First-principles data

crystal & symmetry & method & result \\
\hline
rhombohedral La-Ru-Ir compound La$_{6}$RuIr & R$\bar{3}$ & DFT-r2SCAN & d$_{NN}$(La–Ru) 2.84 angstrom; d$_{NN}$(La–Ir) 2.88 angstrom \\
tetragonal zirconium gallium germanide (Zr$_{5}$Ga$_{2}$Ge) & I4/mcm & DFT-r2SCAN & NN Ga–Ga separation 2.61 angstrom; d$_{NN}$(Zr–Ga) 2.80 angstrom; d$_{NN}$(Zr–Ge) 2.95 angstrom \\
monoclinic KHBr$_{3}$ & P2$_{1}$/c & r²SCAN+rVV10 & d$_{NN}$(H–Br) 1.55 angstrom; NN Br–Br separation 2.87 angstrom; d$_{NN}$(K–Br) 3.24 angstrom \\
monoclinic copper manganese sulfide (CuMnS$_{2}$) & Cm & DFT-r2SCAN & d$_{NN}$(Cu–S) 2.23 angstrom; d$_{NN}$(Mn–S) 2.27 angstrom \\
sodium bismuth fluoride & P4/mmm & DFT-r2SCAN & d$_{NN}$(Bi–F) 2.37 angstrom; d$_{NN}$(Na–F) 2.43 angstrom \\
MnPO4 & Pnma & r²SCAN+U & d$_{NN}$(P–O) 1.53 angstrom; d$_{NN}$(Mn–O) 1.86 angstrom \\
orthorhombic molybdenum manganese boride (Mo$_{3}$MnB$_{3}$) & Cmcm & DFT-r2SCAN & NN B–B separation 1.85 angstrom; d$_{NN}$(Mn–B) 2.12 angstrom; d$_{NN}$(Mo–B) 2.31 angstrom \\
tetragonal Mo-Cr-Ir compound MoCrIr$_{2}$ & I4/mmm & DFT-r2SCAN & d$_{NN}$(Cr–Ir) 2.71 angstrom; d$_{NN}$(Mo–Ir) 2.71 angstrom \\
C16H14Cl3N3O & P-1 & r²SCAN+rVV10 & d$_{NN}$(H–Cl) 2.14 angstrom \\
tetragonal calcium platinum zinc antimonide (Ca$_{2}$Pt$_{4}$ZnSb$_{3}$) & P$\bar{4}$m2 & DFT-r2SCAN & d$_{NN}$(Pt–Sb) 2.57 angstrom; d$_{NN}$(Pt–Zn) 2.61 angstrom; d$_{NN}$(Ca–Sb) 3.41 angstrom \\
monoclinic copper indium fluoride (CuIn$_{2}$F$_{8}$) & C2/m & r²SCAN+U & d$_{NN}$(Cu–F) 1.85 angstrom; d$_{NN}$(In–F) 2.06 angstrom \\
monoclinic Fr$_{3}$SiSe$_{3}$ & C2/m & r²SCAN+rVV10 & d$_{NN}$(Si–Se) 2.30 angstrom; d$_{NN}$(Fr–Se) 3.57 angstrom \\